Simulation summary

crystal	symmetry	method	unit cell volume [Å³]	number of atoms in the cell
tetragonal Au8Al	#139	DFT (PBEsol)	301.7	18